1. rhombohedral Sb (R-3m): PET-OMat-S (machine-learned potential) cell volume (hexagonal axes) 192.2 Å³, number of atoms in the cell 6
2. orthorhombic Ga4PAs3 (Pmm2, orthorhombic): GFN1-xTB (tight binding) cell volume 189.0 Å³, number of formula units Z 1
3. Ba2SnTiO6 (P4/mmm): DFT (PBEsol) cell volume 134.0 Å³, number of atoms in the cell 10
4. orthorhombic Sm2LaBa3Li3O9 (C2221, orthorhombic): r2SCAN+rVV10 cell volume (72 atoms) 1119 Å³, volume per atom 15.54 Å³
5. tetragonal GaBN2 (P-4m2, tetragonal): r2SCAN+D3(BJ) cell volume 34.01 Å³, number of formula units Z 1, volume per atom 8.502 Å³
6. orthorhombic IrO2H (Pnnm, orthorhombic): optB86b-vdW cell volume 67.84 Å³, number of atoms in the cell 8, volume per atom 8.480 Å³
7. monoclinic Au3K2CsBr6 (C2/m, monoclinic): DFT (r2SCAN) cell volume 1157 Å³, number of atoms in the cell 24
8. hexagonal SnCuHf (P-62m, hexagonal): DFT (r2SCAN) cell volume (Z = 3) 165.8 Å³
9. tetragonal TiSiO4 (I41md, tetragonal): MACE-MPA-0+D3(BJ) (machine-learned potential) cell volume (24 atoms) 219.6 Å³, volume per atom 9.150 Å³
10. orthorhombic Cu2Ti (Cmcm, orthorhombic): PET-OMAD-S (machine-learned potential) cell volume 154.1 Å³, number of formula units Z 4
11. cubic ULi3N3 (Pm-3m, cubic): DFT (PBE) cell volume 83.79 Å³, number of formula units Z 1
12. tetragonal NbGaO4 (I41md, tetragonal): DFT (r2SCAN) cell volume 260.9 Å³, number of atoms in the cell 24, volume per atom 10.87 Å³
13. cubic CoRb3F6 (Fm-3m, cubic): r2SCAN+rVV10 cell volume 684.0 Å³, number of formula units Z 4
14. Sn3Ge4C3 (Cm): SevenNet-0 (machine-learned potential) (remark: doubtful: it relaxed to a cell whose proportions differ from the given one's by over 8%) cell volume (20 atoms) 371.7 Å³
15. Cd3Zn2Se3S2 (Cm): Stillinger-Weber (force field) cell volume (20 atoms) 489.1 Å³
16. rhombohedral Cu2TeBr6 (R-3, rhombohedral): PET-OMat-S+D3(BJ) (machine-learned potential) cell volume (hexagonal axes) 742.2 Å³, number of formula units Z 3
17. cubic Cu7Ag (Fm-3m, cubic): DFT (PBEsol) cell volume 387.0 Å³, number of formula units Z 4, volume per atom 12.09 Å³
18. trigonal GaNi9Ge2 (P-3m1, trigonal): DFT (PBEsol) cell volume (12 atoms) 131.5 Å³
19. trigonal AlBP2 (P-3m1, trigonal): PBE+D3(BJ) cell volume (Z = 2) 120.1 Å³
20. monoclinic U2NaK3S6 (C2/m, monoclinic): r2SCAN+rVV10 cell volume 626.9 Å³, number of atoms in the cell 24, volume per atom 26.12 Å³
21. ZnCdHgSe3 (P3m1): PET-OMat-S (machine-learned potential) cell volume (Z = 1) 168.2 Å³
22. monoclinic Ga5Ni13 (C2/m, monoclinic): DFT (r2SCAN) cell volume (Z = 2) 402.5 Å³
23. Sr2FeCrO6 (Fm-3m): DFT (r2SCAN) cell volume (40 atoms) 453.2 Å³, volume per atom 11.33 Å³
24. tetragonal Zn2MgBeS4 (P-42m, tetragonal): DFT-LDA cell volume 144.2 Å³, number of formula units Z 1